Calculated properties

r2SCAN+rVV10 predicts that PaCsCl14 (P1) has an EFG V_zz (Cs) of -3.50 ×10²¹ V/m², a cesium electric field gradient (EFG) asymmetry parameter of 0.37, a magnitude of C_Q(Cs) of 0.290 MHz, a frequency of the uppermost Cs NQR line of 0.061 MHz, an EFG V_zz (Pa) of 15.8 ×10²¹ V/m² and a protactinium electric field gradient (EFG) asymmetry parameter of 0.16.
DFT (r2SCAN) gives AlZr5 (P4/mmm) an EFG V_zz (Al) of -1.97 ×10²¹ V/m², an aluminum electric field gradient (EFG) asymmetry parameter of 0.00, a magnitude of C_Q(Al) of 6.97 MHz and a frequency of the uppermost Al NQR line of 2.09 MHz.